* PtTeS/PtTeSe bilayer: HSE06 with r2SCAN's spin-orbit shift theoretical E_g(bottom layer) 1.13 eV, theoretical E_g(top layer) 1.23 eV